Calculated properties

AgAlSnS4 in I-4 by r²SCAN -> bulk over shear modulus 2.15, longitudinal sound speed 3.93 km/s, transverse sound speed 2.10 km/s, mean sound speed 2.35 km/s, Debye temperature 242 K, minimum lattice thermal conductivity 0.54 W/(m K)
sodium tetrathiovanadate (Na₃VS₄) in P4̄2₁c by r²SCAN -> nearest neighbours (V–S) 2.13 Å, nearest neighbours (Na–S) 2.82 Å
Ca₃S₄SeSr₃Te in C2, 2 + 2 superlattice by HSE06 -> formation energy -2.18 eV/atom
F₃Nb₂O₃ in R3̄m by r²SCAN -> unscreened plasma energy of free electrons 3.45 eV, least unscreened plasma energy over polarisations 2.84 eV, lowest plasmon 1.93 eV, width of clear window above plasmon 2.04 eV, sunlight absorbed by an opaque piece 53 %, daylight through a 10 nm film 98 %
RbSnSe2S in P-1 by r2SCAN+rVV10 -> mean Bader charge (Rb) 0.83 e, mean Bader charge (Sn) 1.45 e, mean Bader charge (Se) -0.65 e, mean Bader charge (S) -0.99 e
As₂SSc₃ in Immm by r2SCAN with the coupling to phonons -> Sommerfeld coefficient γ in r2SCAN, with any correction for spin-orbit coupling 4.88 mJ/(mol K²)
AlNiO₆Y₂ in P2₁/c by r2SCAN+U -> energy above hull 32 meV/atom, density 5.70 g/cm³
Lu₂O₇Zr₂ in C2/m by r²SCAN -> mean phonon frequency (Lu) 134 cm-1, mean phonon frequency (Zr) 251 cm-1, mean phonon frequency (O) 410 cm-1